When Mn2RhO6 (space group P-31m) is calculated with r²SCAN+U+rVV10, the shortest Mn–O bond length is 1.91 angstrom and the shortest Rh–O bond length is 1.99 angstrom.
When Hf3NiPd3As4 (space group Pm) (at 600 K) is calculated with r²SCAN, the cubic-to-harmonic force ratio in percent at classical thermal displacements is 25, the four-phonon percentage of the total scattering rate of heat-carrying phonons is 10 and the off-diagonal contribution to lattice thermal conductivity in percent is 13.
We ran r²SCAN on Li2AlO(BO3) (space group P21/c) (at 600 K) and found that its median heat-carrier MFP is 19 nm, its median group velocity of heat-carrying phonons is 3.9 km/s and its median lifetime of the phonons responsible for heat conduction is 4.2 ps.
When the interface between ZrZn₂ and 3C-SiC(001) is calculated with r²SCAN with HSE06 band edges (remark: this method failed its lab check), the ΦBn is 0.59 eV and the ΦBp is 1.63 eV.
When NdRe₂Ge₂ (space group No. 12) is calculated with r²SCAN, the heat of formation is -0.5 eV per atom.
We ran r²SCAN on SrPd₄Bi₂ (space group No. 136) and found that its N(EF) including spin-orbit coupling is 0.45 per eV per atom.
When Ti₃NbAl₂N₂ (space group No. 156) is calculated with r²SCAN, the heat of formation is -1.2 eV per atom.
When SrYBi₂ (space group No. 166) is calculated with r²SCAN+rVV10, the heat of formation is -1.0 eV per atom.
When CdGa₄P₄S (space group No. 160) is calculated with HSE06, the ε∞ is 8.17, the refraction index is 2.86, the n_max − n_min is 0.008, the sub-bandgap reflectance is 0.232 and the electronic polarizability αe is 35.5 Å³ per formula unit.
We ran r²SCAN+rVV10 on ZnMoTeO₆ (space group No. 18) and found that its G is 34.0 GPa, its elastic modulus is 87.9 GPa, its Poisson's ratio (μ) is 0.29, its density is 5.51 g/cc, its inverse volume compressibility is 63.8 GPa and its elastic anisotropy (universal index) is 1.3. In the lab, it shows a density of 5.3 g/cm³ (orthorhombic, directly measured, not from cell).
We ran WC on a LaPd₄Sn₂(1 0 0) slab (space group No. 136) (slab thickness = 4.0 Å) and found that its N(E) within ~0.2 eV of EF is 0.779 states/eV per atom.
We ran r²SCAN on In₄PBi₃ (space group No. 215) and found that its density is 6.634 g/cc, its mean nearest-neighbour distance is 2.738 angstrom, its a is 6.539 angstrom and its mean bond length between the P site and its 4 nearest neighbours is 2.640 angstrom.